r2SCAN+rVV10 gives monoclinic Sc3BiTe6 [P2_1/m, no. 11] a magnetic moment of 0.00 μB/formula unit. DFT-PBEsol predicts that Li2CdTi6C3 [Cm] (remark: another spin order may be lower) has a total magnetic moment of 0.77 μB per formula unit. PBEsol+SOC predicts that Ni2Fe3 [Immm] has a magnetic moment per formula unit of 8.71 μB. optPBE-vdW gives orthorhombic Co2Pt3Mo3 [Pmm2, no. 25] (remark: another spin order may be lower) a magnetic moment per formula unit of 2.81 μB. PBE+U gives SrMn3O6 [C2/m] (remark: another spin order may be lower) a total spin moment of 11.0 μB/formula unit. r2SCAN+rVV10 predicts that monoclinic LiAs3O8 [C2/c, no. 15] has a magnetic moment per formula unit of 0.00 μB. DFT (r2SCAN) predicts that orthorhombic Ni6S5 [Cmc2_1, no. 36] has a net magnetic moment of 0.00 μB per formula unit. r2SCAN+rVV10 predicts that orthorhombic GaYS3 [Ama2, no. 40] has a magnetic moment of 0.00 μB/formula unit. DFT (LDA) gives Ba2CoSn [R3m] a total magnetic moment per formula unit of 0.00 μB. DFT (r2SCAN) predicts that trigonal Cd2YCsTe4 [P3m1, no. 156] has a magnetic moment per formula unit of 0.00 μB. r2SCAN+rVV10 predicts that hexagonal AgSrAs [P6_3/mmc, no. 194] has a total magnetization per formula unit of 0.00 Bohr magnetons. r2SCAN0 predicts that monoclinic RhCa16Cs15I16Br32 [Cm, no. 8] (remark: the magnetic order is undecided) has a magnetic moment per formula unit of 2.00 μB. r2SCAN+U predicts that BaCu8Mg2V6O26 [Pm] has a net moment of 0.00 μB/formula unit. DFT (r2SCAN) gives monoclinic FeNiY2O6 [P2_1/c, no. 14] a magnetic moment of 0.00 μB/formula unit. DFT-PBE predicts that monoclinic ULaRb2Se4 [P2/m, no. 10] has a total magnetic moment per formula unit of 3.00 μB. hybrid DFT (HSE06) predicts that monoclinic Al3Ga3Au4Ag2O12 [Pc, no. 7] has a magnetic moment per formula unit of 0.00 μB. DFT (r2SCAN) gives monoclinic Ga6Cd2S11 [C2, no. 5] a net moment per formula unit of 0.00 μB. DFT-PBEsol gives tetragonal V5Te4 [I4/m, no. 87] a total spin moment of 0.40 μB per formula unit. r2SCAN+U gives tetragonal CoAg2Cl4 [I-42m, no. 121] (remark: the magnetic order is undecided) a magnetic moment of 3.00 μB per formula unit. r2SCAN+rVV10 predicts that rhombohedral BaRbH3 [R-3, no. 148] has a magnetic moment of 0.00 μB per formula unit. DFT (r2SCAN) predicts that RbK2LiGe2Si2 [Pnma] has a net magnetic moment of 0.00 μB per formula unit. DFT-PBE gives orthorhombic CoZr3 [Cmcm, no. 63] a magnetic moment per formula unit of 0.00 μB. DFT (r2SCAN) gives AgIrS2 [P21/m] a total spin moment of 0.00 μB/formula unit. r2SCAN+rVV10 predicts that rock-salt ScSe [Fm-3m] has a magnetic moment of 0.00 μB/formula unit. mBJ predicts that orthorhombic MnSiO4 [Cmmm, no. 65] (remark: not the ground state) has a net moment of 3.0 μB/formula unit. r2SCAN+rVV10 predicts that orthorhombic EuLiPSe4 [Ama2, no. 40] has a total spin moment of 0.00 μB per formula unit. r2SCAN+rVV10 gives monoclinic LiHoC2N4 [C2/m, no. 12] (remark: 4f moments left out) a magnetic moment per formula unit of 0.00 μB. DFT (r2SCAN) predicts that hexagonal Sn2Co2Ge [P-6m2, no. 187] has a net magnetic moment of 0.00 μB/formula unit. rev-vdW-DF2 predicts that tetragonal Cu2KSe2 [I4/mmm, no. 139] has a magnetic moment of 0.00 μB/formula unit. DFT (r2SCAN) gives rhombohedral MoMgBr6 [R-3, no. 148] (remark: another spin order may be lower) a magnetic moment per formula unit of 2.0 μB. r2SCAN+U gives cubic MoMgO4 [I4_132, no. 214] a total magnetic moment per formula unit of 0.00 μB. DFT-PBEsol gives MnFe6Pt [Pmm2] (remark: another spin order may be lower) a total magnetic moment of 16.88 μB per formula unit.